B3As2Sb (I-4m2) by GW (G0W0@PBEsol) → calculated bandgap 1.33 eV
C16H14O4S (P-1, No. 2) by HSE → calculated bandgap 3.93 eV
CsNpCuS3 (Cmcm, No. 63) by HSE (remark: doubtful) → calculated bandgap 1.86 eV
InMnVF6 (P312, No. 149), uniaxially strained by -2.4% along [11-20] by GW (G0W0@HSE06) → calculated bandgap 5.78 eV
MgCd2S3, slab model of the (10-10) surface, thickness ≈ 10 Å, indexed as {211} in the underlying cubic cell, Hg substituted for the outermost Cd by GGA-PBEsol → calculated bandgap 0.46 eV
RbSi2BO6 (P212121, No. 19) by HSE → calculated bandgap 7.23 eV
W3S2Se2Te2 (P3m1, No. 156), -3% (0001) biaxial strain by vdW-DF-cx (remark: doubtful: the gap is so narrow that the bands may be crossed or inverted) → calculated bandgap 0.05 eV
InSnSb (11-20) surface (P3m1, No. 156), thickness t = 4.3 Å by GGA-PBEsol → calculated bandgap 0.00 eV
Mo2CrMn5B2 (P4/mbm, No. 127) by r²SCAN → calculated bandgap 0.00 eV
ordered Sr0.5Ba0.5CuAs (P-3m1, No. 164) by HSE (remark: doubtful) → calculated bandgap 0.42 eV
Ba2HgGe (Fm-3m, No. 225) by HSE (remark: doubtful) → calculated bandgap 0.28 eV
C7H7N3O3 (Pmn21, No. 31) by HSE → calculated bandgap 3.42 eV
ThCr2Si2-type SrPd2Sb2 by r²SCAN → calculated bandgap 0.00 eV [measured: band gap = 0 eV (ThCr2Si2 type, a metal, no gap)]
HfZrPtSe6 (P3m1, No. 156), applied [11-20]–[1-100] shear of +2.25% by rVV10 → calculated bandgap 0.00 eV
Zr4CoIr (I422) by GGA-PBEsol → calculated bandgap 0.00 eV
Ca3Ni2Ga3 (C2/m), (010) surface, 4.1 Å film by HSE → calculated bandgap 0.00 eV